Computed values

1. rhombohedral Ca$_{2}$MnI$_{6}$ (space group R$\bar{3}$), free-standing 2D crystal, 1 ML: r²SCAN+rVV10 cleavage energy 0.18 J/m²
2. monoclinic NbAs$_{2}$ (10$\bar{1}$)/orthorhombic CaB$_{2}$O$_{4}$ (101) stack: r²SCAN+rVV10 (remark: this method failed a lab check: work of separation) work of separation 0.28 J/m²
3. cubic LiAu$_{2}$Al (space group Fm$\bar{3}$m), constrained to the ZrAu$_{2}$Al lattice: PET-OMAD-S (machine-learned potential) bulk modulus 44 GPa
4. orthorhombic GaAlSe$_{3}$ (space group Cmc2$_{1}$): r²SCAN+rVV10 shifted to the HSE06 gap calculated onset above band gap 0.31 eV, onset of direct absorption at 10 per μm 3.61 eV, direct absorption at 589 nm 0.00 per μm, efficiency of an ideal solar cell 0.5 μm thick by direct absorption 5.2 %
5. Li2CN2 (space group I4/mmm): DFT-r2SCAN formation energy -0.77 eV per atom
6. monoclinic AuBrF$_{6}$ (space group P2$_{1}$): r²SCAN+rVV10 and r²SCAN elastic constant (C11) 28.3 GPa, elastic constant (C12) 11.7 GPa, elastic constant (C13) 9.4 GPa, elastic constant (C22) 31.2 GPa, elastic constant (C23) 11.0 GPa, elastic constant (C33) 33.3 GPa
7. monoclinic BaPd$_{3}$Te$_{2}$ (space group C2/m): DFT-r2SCAN states at Fermi level with spin-orbit coupling 0.48 per eV per atom
8. cubic RbUO$_{3}$ (space group Pm$\bar{3}$m), (100) facet, on: cation: r²SCAN+U (remark: with the H2O split) adsorption energy of H2O on a metal or metalloid ion -1.78 eV, adsorption energy of CO on a metal or metalloid ion less that of H2O 1.33 eV
9. orthorhombic La$_{2}$Pd$_{5}$Sn$_{3}$ (space group Ibam): DFT-r2SCAN states at Fermi level with spin-orbit coupling 0.68 per eV per atom
10. type-II clathrate Si (space group Fd$\bar{3}$m): DFT-r2SCAN highest phonon frequency 489 cm-1, mean phonon frequency 327 cm-1, Debye temperature of the mean phonon frequency 628 K, widest phonon gap 10 cm-1, zero point energy 60.9 meV/atom, isochoric specific heat at 298 K 0.710 J/(g K) [lab value: Si (diamond, Fd-3m): Debye temperature 658 K (below 4 K)]
11. monoclinic Ca$_{2}$GaTaO$_{6}$ (space group P2$_{1}$/c): DFT-r2SCAN rms displacement at 298 K (Ca, a) 0.080 Å, rms displacement at 298 K (Ca, b) 0.081 Å, rms displacement at 298 K (Ca, c) 0.082 Å, rms displacement at 298 K (Ga, a) 0.060 Å, rms displacement at 298 K (Ga, b) 0.059 Å, rms displacement at 298 K (Ga, c) 0.058 Å
12. Ga$_{1.5}$Sb$_{0.5}$O$_{3}$ (space group C2/m), substitutionally disordered alloy: DFT-r2SCAN (remark: The cell didn't keep the structure that is given, since its atoms moved up to 1.4 Å from their sites, so its values are those of a distorted form) formation energy -1.78 eV per atom